tetragonal Ru2ZnGa4Ge [P42/m, #84], temperature: 600, bands: hse06, carriers: holes, doping: 19
functional: perturbation theory (r2SCAN)
optical dielectric constant (AMSET input): 19.6

Ba2LaAg5Se6 [C2/m]
functional: perturbation theory (r2SCAN)
optical dielectric constant (AMSET input): 7.2

cubic BaSnO3 [Pm-3m, #221]
functional: perturbation theory (r2SCAN)
optical dielectric constant (AMSET input): 4.3

trigonal HfSe2 [P-3m1, #164], temperature: 600, bands: hse06, carriers: holes, doping: 19
functional: perturbation theory (r2SCAN)
optical dielectric constant (AMSET input): 9.5

cubic ordered Hg0.125Cd0.875Te [F-43m, #216]
functional: perturbation theory (r2SCAN)
optical dielectric constant (AMSET input): 8.1

orthorhombic Ra3GaN3 [Pnma, #62], temperature: 900, bands: hse06, carriers: electrons, doping: 19
functional: perturbation theory (r2SCAN)
optical dielectric constant (AMSET input): 6.9

CdAs [Pbca], temperature: 900, bands: hse06, carriers: electrons, doping: 19
functional: perturbation theory (r2SCAN)
optical dielectric constant (AMSET input): 17.5

chalcopyrite ZnSiSb2, temperature: 600, bands: hse06, carriers: holes, doping: 19
functional: perturbation theory (r2SCAN)
optical dielectric constant (AMSET input): 14.4

kesterite Ag2ZnGeS4
functional: perturbation theory (r2SCAN)
optical dielectric constant (AMSET input): 6.5